## NaInSn₂Br₈ [P2/m]
r2SCAN+rVV10 results
unit cell volume: 384.1 Å³
number of formula units Z: 1

## VRhIr₂ [Amm2]
r2SCAN results
unit cell volume: 218.4 Å³
number of formula units Z: 4

## Na₆PBi [R3̄m]
PW91 results
unit cell volume (hexagonal axes): 610.4 Å³
number of formula units Z: 3

## Mg₃Ni₄Ge₄ [Immm]
r2SCAN results
unit cell volume: 324.7 Å³
number of formula units Z: 2

## SrP [Immm]
PBEsol results
unit cell volume: 233.3 Å³
number of formula units Z: 4

## Y₃ScRu₆Ni₂ [R3m]
MACE-MPA-0 (machine-learned potential) results
unit cell volume (hexagonal axes): 616.1 Å³
number of atoms in the cell: 36

## Sr4Mg3Ag [P4/mmm]
PET-OMAD-S (machine-learned potential) results
unit cell volume (Z = 1): 265.4 Å³

## ScRuFe2O6 [R3]
PBE results
remark: doubtful
unit cell volume (hexagonal axes, 30 atoms): 323.5 Å³
volume per atom: 10.78 Å³

## Ca₄MgS₅ [Immm]
r2SCAN results
unit cell volume: 440.6 Å³
number of atoms in the cell: 20

## Sr2PdAl7 [P-4m2]
r2SCAN results
unit cell volume: 214.7 Å³
number of atoms in the cell: 10

## hcp Ir [P6₃/mmc]
CHGNet 0.3.0 (machine-learned potential) results
unit cell volume (2 atoms): 29.14 Å³

## Cs₂NaLiS₂ [P4̄m2]
r2SCAN results
unit cell volume: 170.2 Å³
number of formula units Z: 1